| formula | method | remark | result |
|---|---|---|---|
| Mg0.6875Cd0.3125S/Zn0.8125Cd0.1875S0.375Se0.625 interface, coherently strained to (001)-oriented GaAs | HSE06 with spin–orbit coupling | - | conduction band lineup (Zn0.8125Cd0.1875S0.375Se0.625 measured from Mg0.6875Cd0.3125S) -0.200 eV; valence band lineup (Mg0.6875Cd0.3125S measured from Zn0.8125Cd0.1875S0.375Se0.625) -0.994 eV; calculated energy gap of Mg0.6875Cd0.3125S 3.526 eV; calculated energy gap of Zn0.8125Cd0.1875S0.375Se0.625 2.332 eV |
| Ge0.1875Si0.8125/Ge0.9375Si0.0625 interface, coherently strained to (001)-oriented Si0.4375Ge0.5625 | HSE06 with spin–orbit coupling | - | conduction band lineup (Ge0.9375Si0.0625 measured from Ge0.1875Si0.8125) 0.557 eV; valence band lineup (Ge0.1875Si0.8125 measured from Ge0.9375Si0.0625) -0.600 eV; calculated energy gap of Ge0.1875Si0.8125 0.806 eV; calculated energy gap of Ge0.9375Si0.0625 0.763 eV |
| Hg0.5Zn0.5Se0.5Te0.5/GaSb on GaSb(110) | HSE06 with spin–orbit coupling | this method failed a lab check: barrier for electrons | conduction band lineup (GaSb measured from Hg0.5Zn0.5Se0.5Te0.5) 0.643 eV |
| Ga0.3125In0.6875As/GaSb0.25As0.75 interface, coherently strained to (001)-oriented In0.25Ga0.75As | HSE06 with spin–orbit coupling | - | conduction band lineup (GaSb0.25As0.75 measured from Ga0.3125In0.6875As) 0.458 eV; valence band lineup (Ga0.3125In0.6875As measured from GaSb0.25As0.75) -0.0983 eV; calculated energy gap of Ga0.3125In0.6875As 0.505 eV; calculated energy gap of GaSb0.25As0.75 0.865 eV |